Calculated properties

crystal & symmetry & system & theory & remark & result & measured \\
\hline
TiAl3-type Ga3Ta & - & conduction electrons & HSE06 + spin-orbit coupling & - & thermopower at 900 K for a doping level of 1e+18 cm⁻³ -17 uV/K; thermopower at 900 K for a doping level of 1e+19 cm⁻³ -17 uV/K; thermopower at 900 K for a doping level of 1e+20 cm⁻³ -21 uV/K; thermopower at 900 K for a doping level of 1e+21 cm⁻³ -50 uV/K & - \\
Si2H2S3 & No. 62 & P_S & r2SCAN+rVV10, against HSE06's band edges & - & donor depth below E_c 2.67 eV; acceptor ionization energy ΔE_A from the valence band edge 2.36 eV; trap depth of the deepest defect level, relative to the nearest band edge 2.17 eV; E_peak of the acceptor emission 1.93 eV; classical capture barrier height in the configuration coordinate diagram 2.19 eV & - \\
AlCo6Sc5 & No. 65 & - & r2SCAN meta-GGA & - & avg. Bader vol. (Sc) 10.4 Å3; avg. Bader vol. (Co) 19.2 Å3; avg. Bader vol. (Al) 9.7 Å3 & - \\
C10H16ClN3O3 & No. 2 & - & r2SCAN+rVV10 & - & mean atomic volume 8.9 Å3/atom & - \\
delafossite CuScO2 & R-3m & N on O's site, in the growth that favours it most & r2SCAN with HSE06 band edges & further charges may be stable & formation energy (E_F = E_g/2) 3.19 eV & - \\
glassy (Al2O3)0.449(CaO)0.551 & - & - & r2SCAN+rVV10 & a learned potential made the glass & density (d) 2.948 g/cc; Young's modulus E 97.143 GPa; average number of nearest neighbors per cation 4.881; mean bond distance 2.066 Å; ΔE_f -3.275 eV per atom & - \\
BaMg2Au & Cmcm & - & r2SCAN meta-GGA & - & colour parameter L* 79; a* 1; CIE b* -10; chroma in the CIE L*a*b* colour space 10 & - \\
Sn2ZrSc3 & No. 65 & - & r2SCAN meta-GGA & - & EFG V_zz (Zr) 3.68 ×10²¹ V/m²; η_Q(Zr) 0.15; absolute value of the nuclear quadrupole coupling constant of zirconium 15.6 MHz; highest nuclear quadrupole resonance frequency of zirconium 4.67 MHz; EFG V_zz (Sn) 4.98 ×10²¹ V/m²; η_Q(Sn) 0.48 & - \\
lakargiite (calcium zirconate) & - & - & r2SCAN, of the electrons alone, at long wavelengths & - & n 2.065; birefringence 0.020 & refractive index 2.05 (orthorhombic perovskite, at 589 nm, least principal value) \\
Sn3ZnPd4Y2 & No. 115 & - & r2SCAN meta-GGA & - & electron occupation of the 5s subshell per tin atom 1.4; occupied Sn 5s band center relative to the Fermi level -7.95 eV; electron occupation of the 5p subshell per tin atom 3.0; occupied Sn 5p band center relative to the Fermi level -3.00 eV & - \\
La2RuAgC & P4/mmm & - & HISS & - & density of states N(E) averaged over approximately E_F ± 0.2 eV 0.394 states/eV per atom & - \\
Ba3YInS6 & R-3c & - & r2SCAN+rVV10 and r2SCAN & - & conduction-band Fröhlich electron–phonon coupling constant 1.80; conduction-band polaron binding energy 62 meV; electron-polaron mass m_pol 0.78 m₀; Fröhlich α (holes) 2.82; binding energy E_pol of a hole polaron 99 meV; polaron-renormalized hole effective mass 2.7 m₀ & - \\
Ti3ZnC & C2/m & - & r2SCAN meta-GGA & - & avg. Bader vol. (Ti) 11.9 Å3; avg. Bader vol. (Zn) 20.8 Å3; avg. Bader vol. (C) 13.7 Å3 & - \\
SmTbO2Se & P3m1 & - & r2SCAN meta-GGA & 4f levels left out & energy above hull (E_hull) 4 meV per atom; theoretical density 7.72 g/cc & - \\
ScAl3(100) (Pm-3m) grown on MoTe2(001) (P21/m) & - & - & r2SCAN+rVV10 & - & interfacial work of separation 0.846 J/m2; smallest cross-interface atomic separation 2.77 Å; ΔΦ (ScAl3 relative to MoTe2) -0.910 eV & - \\
BaWTeO5F2 & P21/c & at 300 K & r2SCAN meta-GGA & - & v_median of heat carriers along the axis of smallest κ 1.2 km s⁻¹; τ_median of heat carriers along the axis of smallest κ 5.3 ps & - \\
Hf2CuLaN4 & No. 63 & - & r2SCAN meta-GGA & - & F_vib including zero-point energy at 50 K 57 meV per atom; F_vib including zero-point energy at 100 K 55 meV per atom; F_vib including zero-point energy at 200 K 43 meV per atom; F_vib including zero-point energy at 298 K 23 meV per atom; F_vib including zero-point energy at 600 K -76 meV per atom; F_vib including zero-point energy at 1000 K -263 meV per atom & - \\
HfZnSiO5 & No. 15 & - & DFT (PBEsol) & - & min. optical phonon freq. at Γ (imag. as negative) -116.8 cm^-1; average electronic part of the relative permittivity 3.587; n_avg (long-wavelength limit, mean over directions) 1.894 & - \\
BaSrCdMoO6 & F-43m & on the lattice of BaSrZnMoO6 & DD-PBE0 & - & calculated lowest direct bandgap 4.122 eV & - \\
Nb2TiGe2 & No. 127 & - & r2SCAN meta-GGA & - & EFG V_zz (Ti) -1.29 ×10²¹ V/m²; η_Q(Ti) 0.00; absolute value of the nuclear quadrupole coupling constant of titanium 7.68 MHz; highest nuclear quadrupole resonance frequency of titanium 1.65 MHz; EFG V_zz (Nb) 1.93 ×10²¹ V/m²; η_Q(Nb) 0.94 & - \\
largely disordered Zr3Au deposited on HfO2, interfacial oxygen 7 nm⁻² & - & - & r2SCAN with HSE06 band edges & a learned potential made the glass; doubtful & p-type barrier height 4.372 eV & - \\
RhLuGe & No. 62 & - & r2SCAN meta-GGA & - & calculated band gap E_g 0.00 eV & - \\
Pt2CuSi4 & R-3m & - & r2SCAN meta-GGA & - & ε_2 at 3 eV excluding the intraband (Drude) term 11; ε_2 at 5 eV excluding the intraband (Drude) term 8.8 & - \\
PdRb2I2Br4 & No. 139 & hole transport & r2SCAN + spin-orbit coupling & The undoped crystal's own electrons and holes change the coefficient by 10 μV/K or more up to 10¹⁸ per cm³ at 300 K, up to 10¹⁹ at 600 K and up to 10²⁰ at 900 K, and the second set's often at heavier doping and lower temperature too. Those values, of which some even have their sign reversed, hang on the gap, and on giving electrons and holes the same relaxation time. r2SCAN usually makes a gap too narrow. HSE06 gives these bands a gap of 0.85 eV & max. power factor/τ (Seebeck magnitude ≥ 100 μV/K, T = 300 K) 7.3 ×10¹⁰ W/(m K² s) & - \\
CuB2O4 & I-42d & - & r2SCAN and HSE06 & - & elastic stiffness constant C11 388 GPa; elastic stiffness constant C12 100 GPa; elastic stiffness constant C13 107 GPa; elastic stiffness constant C33 313 GPa; elastic stiffness constant C44 112 GPa; elastic stiffness constant C66 92.5 GPa & - \\
InAu4Sr3 & No. 71 & - & r2SCAN meta-GGA & - & E_f -0.69 eV per atom & - \\
ScLa2Ca & No. 123 & - & r2SCAN meta-GGA & - & (ρλ)_max (worst transport axis) 20.7 ×10⁻¹⁶ Ω m²; transport spin polarisation 15 % & - \\
SnSb2Se5 & No. 1 & - & r2SCAN and r2SCAN+rVV10 & signs depend on the cell's orientation & linear EO (Pockels) coefficient r23 9.01 pm/V; linear EO (Pockels) coefficient r33 7.84 pm/V; linear EO (Pockels) coefficient r42 5.76 pm/V; linear EO (Pockels) coefficient r11 -2.68 pm/V; linear EO (Pockels) coefficient r21 2.66 pm/V; linear EO (Pockels) coefficient r43 2.58 pm/V & - \\
ordered TiFeIrGa0.5Al0.5 & No. 115 & 57Fe Mössbauer spectrum & r2SCAN meta-GGA & - & iron isomer shift referenced to α-Fe foil 0.32 mm/s; QS(Fe) -0.01 mm/s; EFG V_zz (Fe) -0.045 ×10²¹ V/m²; η_Q(Fe) 0.46 & - \\
CaO & Cmcm & - & r2SCAN, averaged at 300 K, over all directions & - & mean hole effective mass m_h* 1.04 m₀ & - \\
KCs2OI & No. 123 & - & DFT (PBEsol) & - & Hill shear modulus 10.49 GPa; VRH-averaged elastic modulus E 26.37 GPa; maximum zone-centre phonon frequency ω_max of the modelled cell 196.6 cm^-1; Poisson's ratio ν_H in the Hill approximation 0.257; longitudinal sound velocity v_l (polycrystalline) 2.793 km s⁻¹; v_t (polycrystal) 1.598 km s⁻¹ & - \\
scandium sulfate & No. 167 & hole transport & r2SCAN + spin-orbit coupling & - & maximum power factor divided by relaxation time at 300 K 4.6 ×10¹⁰ W/(m K² s); maximum power factor divided by relaxation time at 600 K 7.3 ×10¹⁰ W/(m K² s); maximum power factor divided by relaxation time at 900 K 8.5 ×10¹⁰ W/(m K² s) & - \\